Compound  Symmetry  Method  Remark  Total magnetic moment [μB/formula unit]
heptachromium tricarbide (Cr$_{7}$C$_{3}$)  Pnma, no. 62  rVV10  -  0.00
FrAmS2  R-3m  r2SCAN+rVV10  -  6.0
yttrium fluoride (YF$_{3}$)  P6$_{3}$/m, no. 176  DFT (r2SCAN)  -  0.00
antimony oxychloride (SbOCl)  Pnma, no. 62  r2SCAN+rVV10  -  0.00
SrTi$_{2}$H$_{6}$  P2$_{1}$/c, no. 14  r2SCAN+rVV10  -  0.00
GdOF  R-3m  DFT (r2SCAN)  other calculations of this phase find no net moment  7.00
SnSb$_{2}$O$_{7}$  C222$_{1}$, no. 20  r2SCAN+rVV10  -  0.00
TlMnIO6  P312  DFT (r2SCAN)  -  0.00
MoSi  P2$_{1}$3, no. 198  DFT (r2SCAN)  -  0.00
Ir$_{2}$MoO$_{7}$  P4$_{2}$/mmc, no. 131  r2SCAN+rVV10  -  0.00
ScFe4Si2  Pnnm  DFT (r2SCAN)  -  0.00
Sb$_{2}$RuCoO$_{6}$  P4mm, no. 99  rev-vdW-DF2  another spin order may be lower  3.34